We ran GGA-PBEsol on Nb2Au3 (No. 71) and found that its unit cell volume (10 atoms) is 169.5 Å³ and its volume per atom is 16.95 Å³.
When Y2SSe2 (No. 12) is calculated with AM05, the unit cell volume is 539.9 Å³, the number of formula units Z is 4 and the volume per atom is 26.99 Å³.
We ran r2SCAN+D3(BJ) on Lu5N4 (No. 166) and found that its unit cell volume (hexagonal axes, 27 atoms) is 400.8 Å³.
When LaNi2Zn (P63/mmc) is calculated with GGA-PBE, the unit cell volume is 396.2 Å³ and the number of formula units Z is 6.
We ran PET-OMat-S (machine-learned potential) on RuZn2Si (No. 194) and found that its unit cell volume (Z = 2) is 120.0 Å³ and its volume per atom is 14.99 Å³.
When Cs2HfF6 (No. 164) is calculated with vdW-DF-cx, the unit cell volume is 177.2 Å³ and the number of atoms in the cell is 9.
When Cs4PdPtTe4 (C2/m) is calculated with TM, the unit cell volume (Z = 2) is 747.6 Å³.
When CoPtNi6 (No. 187) is calculated with GGA-PBEsol, the unit cell volume is 88.81 Å³, the number of formula units Z is 1 and the volume per atom is 11.10 Å³.
When NaLuF4 (P4/mmm) is calculated with r²SCAN, the unit cell volume (Z = 1) is 75.48 Å³.
We ran r2SCAN+D3(BJ) on In2BiSbSe4Te2 (No. 8) and found that its unit cell volume is 571.9 Å³ and its number of atoms in the cell is 20.
We ran DFT-LDA on SnSi3Ge4 (Amm2) and found that its unit cell volume is 363.8 Å³ and its number of formula units Z is 2.
We ran HSE on CsRbCu2F6 (I422) and found that its unit cell volume is 323.3 Å³ and its number of formula units Z is 2.
We ran r2SCAN+D3(BJ) on ordered Hf0.5Ti0.5SnS2Se2 (No. 1) and found that its unit cell volume is 285.5 Å³ and its number of atoms in the cell is 12.
We ran r²SCAN on Cs2KNa3F6 (C2) and found that its unit cell volume (24 atoms) is 447.9 Å³.
We ran HSE on MgLaCu2Al (No. 119) and found that its unit cell volume is 202.1 Å³ and its number of formula units Z is 2.
We ran GFN1-xTB (tight binding) on SC16 AlAs and found that its unit cell volume (Z = 8) is 310.1 Å³.
When Ag3CmF7 (No. 8) is calculated with r²SCAN, the unit cell volume (22 atoms) is 348.0 Å³ and the volume per atom is 15.82 Å³.
When K3BP2 (No. 15) is calculated with HSE, the unit cell volume (Z = 4) is 703.4 Å³ and the volume per atom is 29.31 Å³.
When β-AgBiSe2 is calculated with r2SCAN+rVV10, the unit cell volume (hexagonal axes, 12 atoms) is 293.5 Å³.
We ran r2SCAN+rVV10 on Na2LaBr4 (No. 74) and found that its unit cell volume is 903.3 Å³ and its number of formula units Z is 4.
We ran WC on ordered SnSe0.5Te0.5 (No. 25) and found that its unit cell volume (4 atoms) is 115.7 Å³.
We ran r2SCAN-L on MoGe (No. 198) and found that its unit cell volume is 124.1 Å³ and its number of atoms in the cell is 8.
When Zr6ZnSb2 (P-62m) is calculated with r²SCAN, the unit cell volume is 197.6 Å³ and the number of formula units Z is 1.
When Hg2ZnN2 (I4/mmm) is calculated with PET-MAD-S 1.6 (machine-learned potential), the unit cell volume is 152.2 Å³, the number of atoms in the cell is 10 and the volume per atom is 15.22 Å³.
When V3SiC (No. 62) is calculated with GGA-PBEsol, the unit cell volume is 224.5 Å³, the number of atoms in the cell is 20 and the volume per atom is 11.23 Å³.
We ran PET-OMat-S (machine-learned potential) on AgCdGaTeSe2 (Cc) and found that its unit cell volume is 698.9 Å³ and its number of atoms in the cell is 24.
When TiAu2Ga (No. 194) is calculated with SevenNet-l3i5 (machine-learned potential), the unit cell volume is 143.3 Å³ and the number of atoms in the cell is 8.
When PdSbPo (No. 198) is calculated with r²SCAN, the unit cell volume (Z = 4) is 303.5 Å³.
When ZrIn3 (No. 221) is calculated with r2SCAN+rVV10, the unit cell volume (Z = 1) is 88.61 Å³ and the volume per atom is 22.15 Å³.
When Li2RhScO4 (No. 164) is calculated with optB88-vdW, the unit cell volume is 98.06 Å³ and the number of formula units Z is 1.
When LuScB2S6 (No. 148) is calculated with r²SCAN, the unit cell volume (hexagonal axes, 30 atoms) is 602.3 Å³.
We ran PET-MAD-S 1.6 (machine-learned potential) on Na3AsS3 (R3c) and found that its unit cell volume (hexagonal axes) is 926.0 Å³ and its number of formula units Z is 6.